Simulation summary

Crystal; Space group; Functional; Remark; Result
Zn2Sn2AsP3; C2; r2SCANh; -; "unit cell volume 370.4 Å³; number of formula units Z 2"
IMn2P; #187; PW91; not the ground state; cell volume (Z = 1) 83.33 Å³
FLiO3Te; #12; HSE06+D3(BJ); -; unit cell volume (Z = 4) 337.2 Å³
Pb2MgWO6; Fm-3m; r2SCAN; -; "conventional cell volume 506.4 Å³; number of atoms in the cell 40"
Mg2Ge3O6(OH)4; P1; r2SCAN; -; unit cell volume (Z = 1) 156.2 Å³
Co2AlSn2; P-3m1; r2SCAN; -; cell volume (Z = 1) 79.08 Å³
As2Ga5P3; #160; GFN1-xTB (tight binding); -; "volume of the unit cell (hexagonal axes) 691.4 Å³; number of formula units Z 3"
RbMnCoAs2; I-4m2; r2SCAN; -; "unit cell volume (Z = 2) 227.1 Å³; volume per atom 22.71 Å³"
Mo3NaSe3; #176; PBE; -; unit-cell volume (Z = 2) 304.0 Å³
θ-tantalum nitride; -; PBEsol; -; "volume of the conventional unit cell 21.31 Å³; number of atoms in the cell 2"
LiZn3; Cmcm; r2SCAN; -; "cell volume (Z = 4) 223.0 Å³; volume per atom 13.94 Å³"
CNb3O2; #38; r2SCAN; -; "unit cell volume 142.4 Å³; number of atoms in the cell 12"
AlB2-type tantalum diboride; -; r2SCAN; -; unit cell volume (3 atoms) 27.42 Å³
GaAl3P3As; P3m1; PBEsol+D3; -; "unit cell volume 168.2 Å³; number of formula units Z 1"
MoSe3SnTe; #6; r2SCAN+rVV10; -; cell volume V (Z = 1) 149.6 Å³
wurtzite lanthanum nitride; -; r2SCAN+rVV10; -; unit cell volume (Z = 2) 86.60 Å³
InN3Sc2; #119; PET-OMat-S (machine-learned potential); -; "unit-cell volume (Z = 2) 181.5 Å³; volume per atom 15.12 Å³"
As2AuCdLa; #10; r2SCAN+rVV10; -; unit cell volume (10 atoms) 237.5 Å³
SeSn3Te2; #164; MS2; -; volume of the unit cell (6 atoms) 176.1 Å³
GeSi3Ti4; #10; PET-MAD-S 1.6 (machine-learned potential); -; "unit cell volume 118.9 Å³; number of formula units Z 1"
InGa2Al3As6; P3m1; GFN1-xTB (tight binding); -; conventional cell volume (12 atoms) 275.3 Å³
CaPSbZn2; #47; PBEsol; -; "unit cell volume 110.8 Å³; number of atoms in the cell 5; volume per atom 22.17 Å³"
CrMnV2; #225; PBEsol; -; "volume of the conventional unit cell 186.6 Å³; number of atoms in the cell 16"
KGa3Cl8; C2/m; r2SCAN+rVV10; -; unit cell volume (24 atoms) 697.2 Å³
Br5NiRb2; #107; r2SCAN; -; "unit-cell volume 550.2 Å³; number of atoms in the cell 16"
Au2Ca2Pb; #127; PBE; -; "unit cell volume 258.4 Å³; number of atoms in the cell 10; volume per atom 25.84 Å³"
AuCa2Pt; #123; PBEsol; -; "unit cell volume 86.11 Å³; number of formula units Z 1; volume per atom 21.53 Å³"
CuHfPd6; #123; r2SCAN; -; unit cell volume (8 atoms) 120.3 Å³
GaRhV6; #200; r2SCAN; -; unit cell volume (Z = 1) 107.0 Å³
As4NiPd3Zn4; #215; HSEsol; -; "unit cell volume (12 atoms) 195.4 Å³; volume per atom 16.28 Å³"
C5H3Ag2N2O5V; P-1; r2SCAN+rVV10; -; "cell volume (72 atoms) 783.4 Å³; volume per atom 10.88 Å³"
CuPdSb2; #164; HISS; -; "volume of the conventional unit cell 79.89 Å³; number of formula units Z 1"